formula	space group	functional	remark	result
YCl	R-3m	r2SCAN	the magnetic order is undecided	total magnetic moment 0.9 μB per formula unit
Sr9La6Al6Re2Tc2O35	C2/m	r2SCAN	-	total magnetic moment 0.00 μB per formula unit
Hf3FeSn	P2_1/m	r2SCAN	-	magnetic moment 0.00 μB/formula unit
β-NaFeO2	-	PBE0	in its own antiferromagnetic order	magnetic moment 0.00 μB/formula unit